Computed values

A two-dimensional structure of ordered SnS1.5Se0.5 (C2/m) (1-layer) was studied in r²SCAN+D3(BJ), where its cleavage energy equals 0.28 J/m².

gamma-MoC was studied in WC, where its formation energy equals -0.23 eV per atom. Measurements on MoC (P-6m2) find a formation enthalpy of -8.4 kJ/mol (simple hexagonal, 298 K).